DFT results

Formula	Space group	Method	Net magnetic moment [μB per formula unit]
CuTiSi	#189	r2SCAN meta-GGA	0.00